Calculated properties

P2PuTh in #166 | DFT-r2SCAN | plasma frequency 1.21 eV | rms Fermi velocity 2.65 ×10⁵ m/s | resistivity times mean free path 91.4 ×10⁻¹⁶ Ω m² | lowest plasma frequency 1.17 eV | highest plasma frequency 1.29 eV | resistivity times mean free path along best axis 91.0 ×10⁻¹⁶ Ω m²
Ru4GaAl3 in Pmmm | DFT-r2SCAN | plasma frequency 6.91 eV | rms Fermi velocity 5.52 ×10⁵ m/s | resistivity times mean free path 6.45 ×10⁻¹⁶ Ω m² | lowest plasma frequency 6.20 eV | highest plasma frequency 7.39 eV | resistivity times mean free path along best axis 5.55 ×10⁻¹⁶ Ω m²
InPdPt2 in #123 | DFT-r2SCAN | plasma frequency 4.83 eV | rms Fermi velocity 4.08 ×10⁵ m/s | resistivity times mean free path 9.75 ×10⁻¹⁶ Ω m² | lowest plasma frequency 4.49 eV | highest plasma frequency 4.99 eV | resistivity times mean free path along best axis 9.39 ×10⁻¹⁶ Ω m²
AlCu3Pt12 in #123 | DFT-r2SCAN | plasma frequency 5.18 eV | rms Fermi velocity 4.26 ×10⁵ m/s | resistivity times mean free path 8.75 ×10⁻¹⁶ Ω m² | lowest plasma frequency 4.98 eV | highest plasma frequency 5.28 eV | resistivity times mean free path along best axis 8.28 ×10⁻¹⁶ Ω m²
SrRh4As3 in P4/mmm | DFT-r2SCAN | plasma frequency 3.67 eV | rms Fermi velocity 5.11 ×10⁵ m/s | resistivity times mean free path 19.0 ×10⁻¹⁶ Ω m² | lowest plasma frequency 3.12 eV | highest plasma frequency 3.91 eV | resistivity times mean free path along best axis 16.1 ×10⁻¹⁶ Ω m²
AlRh3Sc4 in #123 | DFT-r2SCAN | plasma frequency 4.19 eV | rms Fermi velocity 4.90 ×10⁵ m/s | resistivity times mean free path 14.4 ×10⁻¹⁶ Ω m² | lowest plasma frequency 3.92 eV | highest plasma frequency 4.68 eV | resistivity times mean free path along best axis 12.0 ×10⁻¹⁶ Ω m²
Au3InPd7 in #1 | DFT-r2SCAN | plasma frequency 4.83 eV | rms Fermi velocity 6.10 ×10⁵ m/s | resistivity times mean free path 13.7 ×10⁻¹⁶ Ω m² | lowest plasma frequency 4.18 eV | highest plasma frequency 5.15 eV | resistivity times mean free path along best axis 12.6 ×10⁻¹⁶ Ω m²
Ca2Cu2Ge in #15 | DFT-r2SCAN | plasma frequency 1.95 eV | rms Fermi velocity 3.53 ×10⁵ m/s | resistivity times mean free path 50.9 ×10⁻¹⁶ Ω m² | lowest plasma frequency 1.46 eV | highest plasma frequency 2.32 eV | resistivity times mean free path along best axis 40.6 ×10⁻¹⁶ Ω m²
InMgPd in #62 | DFT-r2SCAN | plasma frequency 5.76 eV | rms Fermi velocity 8.44 ×10⁵ m/s | resistivity times mean free path 13.4 ×10⁻¹⁶ Ω m² | lowest plasma frequency 5.26 eV | highest plasma frequency 6.49 eV | resistivity times mean free path along best axis 11.1 ×10⁻¹⁶ Ω m²
SeTe5Y6 in #12 | r2SCAN+rVV10 | plasma frequency 1.82 eV | rms Fermi velocity 3.54 ×10⁵ m/s | resistivity times mean free path 57.3 ×10⁻¹⁶ Ω m² | lowest plasma frequency 1.65 eV | highest plasma frequency 2.06 eV | resistivity times mean free path along best axis 46.1 ×10⁻¹⁶ Ω m²
Al3MnPd4 in #166 | DFT-r2SCAN | plasma frequency 6.35 eV | rms Fermi velocity 8.30 ×10⁵ m/s | resistivity times mean free path 10.6 ×10⁻¹⁶ Ω m² | lowest plasma frequency 5.35 eV | highest plasma frequency 6.79 eV | resistivity times mean free path along best axis 9.55 ×10⁻¹⁶ Ω m²
Ba2IrPd3Sb4 in #115 | DFT-r2SCAN | plasma frequency 3.70 eV | rms Fermi velocity 4.70 ×10⁵ m/s | resistivity times mean free path 18.4 ×10⁻¹⁶ Ω m² | lowest plasma frequency 1.29 eV | highest plasma frequency 4.44 eV | resistivity times mean free path along best axis 13.0 ×10⁻¹⁶ Ω m²
In2PdTi3 in #123 | DFT-r2SCAN | plasma frequency 3.12 eV | rms Fermi velocity 3.80 ×10⁵ m/s | resistivity times mean free path 20.4 ×10⁻¹⁶ Ω m² | lowest plasma frequency 1.72 eV | highest plasma frequency 3.62 eV | resistivity times mean free path along best axis 14.9 ×10⁻¹⁶ Ω m²
IrMgSiZn in #164 | DFT-r2SCAN | plasma frequency 5.40 eV | rms Fermi velocity 10.3 ×10⁵ m/s | resistivity times mean free path 18.2 ×10⁻¹⁶ Ω m² | lowest plasma frequency 0.89 eV | highest plasma frequency 6.58 eV | resistivity times mean free path along best axis 12.2 ×10⁻¹⁶ Ω m²
Te8VZr3 in #12 | r2SCAN+rVV10 | plasma frequency 1.89 eV | rms Fermi velocity 2.89 ×10⁵ m/s | resistivity times mean free path 56.3 ×10⁻¹⁶ Ω m² | lowest plasma frequency 1.05 eV | highest plasma frequency 2.28 eV | resistivity times mean free path along best axis 38.8 ×10⁻¹⁶ Ω m²
Co5Fe2Ir in #139 | DFT-r2SCAN | plasma frequency 5.11 eV | rms Fermi velocity 4.29 ×10⁵ m/s | resistivity times mean free path 10.2 ×10⁻¹⁶ Ω m² | lowest plasma frequency 4.88 eV | highest plasma frequency 5.22 eV | resistivity times mean free path along best axis 8.89 ×10⁻¹⁶ Ω m²